DFT results

Q: What does optPBE-vdW give for Sc3Ru2Zn in P4/mmm?
A: The near-Fermi-level density of states (DOS, window half-width ≈ 0.2 eV) is 0.654 states/eV per atom.

Q: What does DFT-PBEsol give for a substitutional Lu atom in body-centered cubic vanadium (site fraction 1/32)?
A: The near-Fermi-level density of states (DOS, window half-width ≈ 0.4 eV) is 1.593 states/eV per atom.